{"compound": "TiCo6Al6", "space_group": "Immm", "system": "+2% (001) biaxial strain, out-of-plane dimension fixed", "method": "PBEsol+DMFT", "electronic specific heat coefficient [mJ/(mol K²)]": 67.33}